First-principles data

| crystal | symmetry | system | method | third-order anharmonic force in classically sampled thermal configurations as a percent of the harmonic force | Γ_4ph as a percentage of Γ_total for heat-carrying phonons | off-diagonal contribution to lattice thermal conductivity in percent |
|---|---|---|---|---|---|---|
| Cu2ZnSiSe2S2 | Fmm2 | for T = 300 K | r2SCAN | 20 | 13 | 2 |
| Sr3CaCu2O6 | Cm | for T = 600 K | r2SCAN | 24 | 10 | 19 |
| Mg3MoN3 | Cmcm | at 600 K | r2SCAN | 22 | 10 | 12 |
| BaZn2Sb2 | Pnma | for T = 300 K | r2SCAN+rVV10 | 23 | 10 | 10 |